Calculated properties

Task: estimate the r2SCAN meta-GGA result for PtCo8 (I4/mmm).
Answer: Pt magnetic moment 0.37 μ_B

Q: What does r2SCAN meta-GGA give for CuPt2Ni (P4/mmm)?
A: The Ni magnetic moment is 0.94 μ_B, the Pt magnetic moment is 0.23 μ_B and the Cu magnetic moment is 0.03 μ_B.

Q: What does r2SCAN meta-GGA give for Ir2MnCa2 (C2/c)?
A: The Ir magnetic moment is 0.12 μ_B.

Q: What does r2SCAN+U give for MnAg3O4 (C2/m)?
A: The Mn magnetic moment is 2.71 μ_B.

Task: estimate the r2SCAN meta-GGA result for CuPt2Ni5 (I4/mmm).
Answer: Pt magnetic moment 0.30 μ_B and Cu magnetic moment 0.05 μ_B

Task: estimate the r2SCAN+rVV10 result for C24H36CoN2O8 (P1).
Answer: Co magnetic moment 2.53 μ_B

Q: What does r2SCAN+rVV10 give for Ca3EuBr8 (R-3m)?
A: The Eu magnetic moment is 6.88 μ_B.

Task: estimate the r2SCAN meta-GGA result for AlZnTi4O2 (P-6m2).
Answer: Zn magnetic moment 0.03 μ_B and O magnetic moment 0.03 μ_B

Q: What does r2SCAN meta-GGA give for Ni8Ti (I4/mmm)?
A: The Ti magnetic moment is -0.24 μ_B.

Task: estimate the r2SCAN meta-GGA result for Fe5VTi4 (P4/mmm).
Answer: V magnetic moment -1.53 μ_B

Task: estimate the r2SCAN meta-GGA result for RuSnFeO6 (P4_2nm).
Answer: Fe magnetic moment 3.80 μ_B and Ru magnetic moment -1.47 μ_B

Task: estimate the r2SCAN meta-GGA result for Ru2NiYC (P4/mmm).
Answer: Y magnetic moment -0.05 μ_B, Ni magnetic moment 0.43 μ_B and Ru magnetic moment 0.31 μ_B

Task: estimate the r2SCAN meta-GGA result for Ga2NiFe (P4/mmm).
Answer: Fe magnetic moment 2.62 μ_B, Ni magnetic moment -0.12 μ_B and Ga magnetic moment -0.04 μ_B

Task: estimate the r2SCAN meta-GGA result for NiCoLaSi2 (I-4m2).
Answer: Co magnetic moment 1.23 μ_B and Ni magnetic moment 0.32 μ_B

Task: estimate the r2SCAN+rVV10 result for PaPdF6 (P-1).
Answer: Pd magnetic moment 0.79 μ_B and Pa magnetic moment 0.03 μ_B

Task: estimate the r2SCAN+U result for V3OF7 (C222_1).
Answer: O magnetic moment -0.32 μ_B